{"compound": "a-ZrO₂/Nb₃Sb interface", "method": "r2SCAN", "remark": "a learned potential made the glass", "work function of the separated electrode [eV]": 3.95, "work of separation W_sep without relaxation [J/m²]": 1.29}
{"compound": "Sr₃In₂P₄", "space_group": "Pnnm", "system": "Li(Sr), Wyckoff position 4g (0.29, 0.2, 0)", "method": "HSE06", "acceptor level (-/0) above Ev [eV]": 0.02, "acceptor level (-/0) below Ec [eV]": 1.31}
{"compound": "Ti₆IrGa₃", "space_group": "P2₁/m", "method": "r2SCAN", "4p-projected electron count per Ga site in the occupied bands": 2.5, "normalized first moment of the occupied Ga 4p projected density of states about EF [eV]": -2.92}
{"compound": "Li₂PdP₄O₁₂", "space_group": "P1̄", "method": "r2SCAN shifted to the HSE06 gap", "real part of the refractive index at 589 nm with the electric field 49° off the a axis": 1.58, "n at 589 nm along the indicatrix axis 52° from the crystallographic c axis": 1.66, "real part of the refractive index at 589 nm with the electric field 42° off the a axis": 1.73}
{"compound": "CaPd4ZnAl2", "space_group": "R-3m", "method": "r2SCAN", "remark": "metallic, and in good metals electrons carry most of the heat", "ratio of bulk to shear moduli (K/G)": 2.42, "longitudinal acoustic velocity [km/s]": 4.33, "speed of sound (transverse waves) [km/s]": 2.24, "Debye-averaged speed of sound [km/s]": 2.50, "Debye temp. [K]": 291, "κ_min [W m⁻¹ K⁻¹]": 0.75}
{"compound": "Sc₅CS₅", "space_group": "C2/m", "method": "r2SCAN", "11 component of the elastic stiffness tensor in Voigt notation [GPa]": 198, "12 component of the elastic stiffness tensor in Voigt notation [GPa]": 42.0, "13 component of the elastic stiffness tensor in Voigt notation [GPa]": 50.0, "22 component of the elastic stiffness tensor in Voigt notation [GPa]": 228, "23 component of the elastic stiffness tensor in Voigt notation [GPa]": 38.1, "33 component of the elastic stiffness tensor in Voigt notation [GPa]": 195}
{"compound": "InGaZnO₄ (IGZO)", "space_group": "R3m", "system": "(112̄0) biaxial strain, ε = -1%", "method": "r2SCAN", "atomic volume [Å^3/atom]": 11.6}
{"compound": "Mg₂Pt₅In", "space_group": "Pbam", "method": "r2SCAN", "optical dielectric constant (real part, 633 nm)": -13, "imaginary dielectric function ε2(633 nm)": 34}